{"compound": "SrMn2(PO4)2", "space_group": "P-1", "method": "r²SCAN+U", "elastic constant (C44) [GPa]": 33.9, "elastic constant (C55) [GPa]": 31.1, "elastic constant (C66) [GPa]": 34.4, "elastic constant (C14) [GPa]": -3.1, "elastic constant (C15) [GPa]": -3.6, "elastic constant (C16) [GPa]": -1.1}
{"compound": "Li(110) on CaF2(110) (fluorite structure)", "method": "r²SCAN+rVV10", "remark": "this method failed a lab check: a work of adhesion's change between two substrates", "work of separation [J/m²]": 0.870, "work of adhesion (at most twice the metal's surface energy) [J/m²]": 0.871, "contact angle [degrees]": 53.9}
{"compound": "La2AgAl4Si3", "space_group": "P-4m2", "method": "r2SCAN", "states at the Fermi level [per eV per atom]": 0.37}
{"compound": "Na2BeF4", "space_group": "P21/c", "method": "r2SCAN", "bulk modulus [GPa]": 42}